Calculated properties

Q: What does optB86b-vdW give for As4GeTe7 in P3m1?
A: The magnetization M is 0.0 Bohr magnetons per atom.

Q: What does r2SCAN+rVV10 give for Li3CdZn2Sb3 in Imm2?
A: The magnetization M is 0.0 Bohr magnetons per atom.

Task: estimate the r2SCAN result for Li4MoFe3P4 in Amm2 (remark: doubtful).
Answer: magnetization M 0.2 Bohr magnetons per atom

Q: What does r2SCAN give for Fe2SiW in P3m1?
A: The magnetization M is 0.1 Bohr magnetons per atom.

Task: estimate the HSE06 result for O4ScTa in I-4m2.
Answer: magnetization M 0.0 Bohr magnetons per atom

Task: estimate the r2SCAN result for ZrTcSi in Pnma.
Answer: magnetization M 0.0 Bohr magnetons per atom

Q: What does r2SCAN give for Pd2ScSn2Ta in I-42d?
A: The magnetization M is 0.0 Bohr magnetons per atom.

Task: estimate the PBE result for LiIr in P-6m2.
Answer: magnetization M 0.0 Bohr magnetons per atom

Task: estimate the r2SCAN result for NiTi2W3 in P4/mmm.
Answer: magnetization M 0.0 Bohr magnetons per atom

Task: estimate the r2SCAN result for CoO2Sr in I-42d.
Answer: magnetization M 0.0 Bohr magnetons per atom

Task: estimate the r2SCAN+rVV10 result for Fe2Te in Cmcm (remark: the magnetic order is undecided).
Answer: magnetization M 1.8 Bohr magnetons per atom

Task: estimate the r2SCAN+rVV10 result for Cs2NiO2 in I4/mmm.
Answer: magnetization M 0.0 Bohr magnetons per atom

Q: What does r2SCAN give for CeNi4Pb in F-43m?
A: The magnetization M is 0.1 Bohr magnetons per atom.

Task: estimate the r2SCAN+rVV10 result for SnP2Se6 in Fdd2.
Answer: magnetization M 0.0 Bohr magnetons per atom

Task: estimate the r2SCAN result for GaO4P in Pnma.
Answer: magnetization M 0.0 Bohr magnetons per atom

Task: estimate the r2SCAN+rVV10 result for Li2P2Pt in P2_1/c.
Answer: magnetization M 0.0 Bohr magnetons per atom

Q: What does r2SCAN+rVV10 give for WMoS4 in Cm?
A: The magnetization M is 0.0 Bohr magnetons per atom.

Task: estimate the PBE result for BNbV in Fmmm.
Answer: magnetization M 0.0 Bohr magnetons per atom

Q: What does r2SCAN+rVV10 give for Ga3I12LiNa2 in I-4?
A: The magnetization M is 0.0 Bohr magnetons per atom.

Q: What does r2SCAN+U give for Ag2Cl4Co in I-42m (remark: the magnetic order is undecided)?
A: The magnetization M is 0.4 Bohr magnetons per atom.

Q: What does r2SCAN+rVV10 give for F2O2W in R3m?
A: The magnetization M is 0.0 Bohr magnetons per atom.

Q: What does r2SCAN+U give for Rb2TiVCl6 in P-3m1?
A: The magnetization M is 0.0 Bohr magnetons per atom.

Task: estimate the r2SCAN result for Na2O3Sn2 in R32.
Answer: magnetization M 0.0 Bohr magnetons per atom

Task: estimate the r2SCAN+rVV10 result for Br4Cs2GeI2 in I4/mmm.
Answer: magnetization M 0.0 Bohr magnetons per atom